First-principles data

* monoclinic Cu2ZrSn2S5 (space group C2/m): r²SCAN linear pressure coefficient of Eg -19.4 meV/GPa, calculated volume deformation potential of the band gap aV 0.76 eV, calculated rate of change of the minimum vertical gap with the natural logarithm of volume 3.86 eV, hydrostatic bulk modulus 39.1 GPa
* C6H6AgNO3S (space group P21/c): r2SCAN+rVV10 linear pressure coefficient of Eg -77.4 meV/GPa, calculated volume deformation potential of the band gap aV 1.98 eV, calculated rate of change of the minimum vertical gap with the natural logarithm of volume 1.95 eV, hydrostatic bulk modulus 25.6 GPa